formula; space group; system; method; remark; result
Rb2LiPCl6; Fm-3m; -; r²SCAN+rVV10; -; formation enthalpy -1.64 eV/atom
Sc2Zr3Ni2; C2/m; -; DFT (r2SCAN); -; cell volume per atom 19.8 Å³ per atom
Y6O5F8; P21/c; -; r²SCAN shifted to the HSE06 gap; -; "RI (long-wavelength limit) 1.73; ion-clamped dielectric constant 2.98; 589 nm refractive index 1.74; zero-frequency electronic birefringence Δn(0) 0.036; optical birefringence at 589 nm 0.038; Abbe number 62"
MgIrO4; Cmmm; -; DFT (r2SCAN); -; cell volume per atom 10.8 Å³ per atom
CuBiSF2; Cmcm; -; HSEsol; -; computed energy band gap 3.05 eV
CuSc5Se4; I4/m; -; hybrid DFT (HSE06); -; computed energy band gap 0.00 eV
Sc3Sb2Te; P63/mmc; -; r²SCAN+rVV10; -; density of states at the Fermi level with spin-orbit coupling 0.37 per eV per atom
spurrite (Ca5Si2O8(CO3)); -; point defect Ca_{i}; r²SCAN with HSE06 band edges; further charges may be stable; "0–0 transition energy for hole capture starting from charge state +1 3.96 eV; Franck–Condon relaxation energy on hole trapping by the +1 charge state 2.46 eV; mean energy of the phonons coupled to hole capture by a centre of charge +1 89 meV; lower-bound Huang-Rhys factor for capture of a hole by the defect with charge +1 27.7; luminescence band maximum for radiative capture of a hole by the defect with charge +1 1.50 eV"
Ba3Sr3AuZn2; Imm2; -; DFT (r2SCAN); -; "ΔE_hull 84 meV per atom; E_coh per atom 2.20 eV/atom; mass density 4.67 g cm⁻³; DFT+SOC formation energy -0.216 eV/atom"
GaAlPN; Pmm2; -; hybrid DFT (HSE06); doubtful: it includes the strain energy of another functional's geometry; formation enthalpy -0.54 eV/atom
BiMgTeO6; P-31c; -; hybrid DFT (HSE06); -; computed E_g^SOC 0.00 eV
SrPuBr6; R-3; -; r²SCAN+U; -; "ΔE_hull 23 meV per atom; mass density 4.62 g cm⁻³"
Sr2SbCl; R-3m; on the lattice of Sr2AsCl; DFT (PBEsol); -; lowest optical phonon frequency at Γ (imaginary shown as negative) 110.2 cm^-1
SrRu3O12; R3c; -; DFT (r2SCAN); -; mass density 3.05 g cm⁻³
Y2HfCu4Ge4; Immm; -; DFT (r2SCAN); -; "stiffness matrix element C11 220 GPa; stiffness matrix element C12 87.9 GPa; stiffness matrix element C13 60.6 GPa; stiffness matrix element C22 193 GPa; stiffness matrix element C23 62.6 GPa; stiffness matrix element C33 234 GPa"
nickel monosilicide; C2/m; -; hybrid DFT (HSE06); -; "average DOS within approximately ±0.2 eV of the Fermi level 0.294 states/eV per atom; average Fermi velocity 10.46 10⁵ m/s"
tetraboron carbide; Cm; -; r²SCAN+rVV10 with independent particles and HSE06's gap, at 589 nm; -; "birefringence at 589 nm (if below the direct band gap) 0.056; refractive index at 589 nm (for photon energies below the direct gap) 2.66"
Ca4Ag3Si; R-3m; -; DFT (r2SCAN); -; "3d-projected local density of states at the Fermi level per eV per calcium atom 0.45; 4d-projected local density of states at the Fermi level per eV per silver atom 0.025; 3p-projected local density of states at the Fermi level per eV per silicon atom 0.27"
LaMgIn2Al; I-4m2; -; DFT (r2SCAN); -; "reflectance (λ = 450 nm) 58 %; reflectance (λ = 550 nm) 58 %; reflectance (λ = 633 nm) 58 %; reflectance (λ = 650 nm) 57 %"
Hf4SiN2; Cmcm; -; DFT (r2SCAN); -; formation enthalpy -1.35 eV/atom
Tl2HfSi2O7; P21/m; -; DFT (r2SCAN); -; "effective electron mass at 19° to the c direction 0.60 m_e; effective mass of electrons along the crystallographic b axis 0.96 m_e; electron eff. mass (19° off the (100) normal) 1.9 m_e"
GaSbO3; R-3; -; r²SCAN+SOC; -; "spin splitting ΔE_VB 0.00 meV; spin-splitting coefficient α_VB 0.00 eV Å; conduction band spin-splitting energy 0.00 meV; spin-splitting coefficient α_CB 0.00 eV Å"
ordered LaAs0.2P0.8; Immm; -; r²SCAN+rVV10; -; bulk elastic modulus 77 GPa
In3Ga2Sn2; C2/m; -; DFT (r2SCAN); -; "imaginary part of the interband dielectric function at 3 eV 8.9; imaginary part of the interband dielectric function at 5 eV 2.0"
C2H14N6O6P2Zn; Fdd2; -; r²SCAN+rVV10; -; "Zn 3d electron count per atom (filled states) 9.9; barycentre of the filled part of the Zn 3d band referenced to the valence band edge E_v -4.13 eV; C 2p electron count per atom (filled states) 1.8; barycentre of the filled part of the C 2p band referenced to the valence band edge E_v -5.89 eV; P 3p electron count per atom (filled states) 1.5; barycentre of the filled part of the P 3p band referenced to the valence band edge E_v -5.25 eV"
Cu2CrS4; P-42m; -; r²SCAN+rVV10; doubtful; hole effective mass (harmonic mean over directions) 0.771 m_e
L-Mg2NF(101)/hexagonal Si3N4(10-10) interface; -; -; r²SCAN+rVV10; -; "interface separation energy 2.11 J m-2; closest atomic contact across the interface 1.71 Å; dipole-induced potential shift at the interface -1.81 eV"
Cd2ZnSe3; Imm2; interstitial Cd, in the growth that favours it most; r²SCAN+rVV10 with HSE06 band edges; further charges may be stable; energy of defect formation with the Fermi level at the gap centre 1.00 eV
Ba6PdS5; C2/m; -; r²SCAN+rVV10; -; "root-mean-square displacement of Ba along one axis at 0 K 0.040 Å; root-mean-square displacement of Pd along one axis at 0 K 0.050 Å; root-mean-square displacement of S along one axis at 0 K 0.057 Å"
CsLaZnTe3; Cmcm; CB electrons; r²SCAN+SOC; -; "highest power factor normalised by the relaxation time at 300 K 7.4 ×10¹⁰ W/(m K² s); highest power factor normalised by the relaxation time at 600 K 15 ×10¹⁰ W/(m K² s); highest power factor normalised by the relaxation time at 900 K 23 ×10¹⁰ W/(m K² s)"
Rh3Sn2; P-3m1; -; DFT (r2SCAN); -; mean imaginary dielectric constant ε₂ due to interband transitions at wavelengths of 800 to 2500 nm 26
Ga2PBi; I-42d; (110) face, 10.4 Å film; WC; doubtful: it includes the strain energy of another functional's geometry; surface energy 0.57 J m-2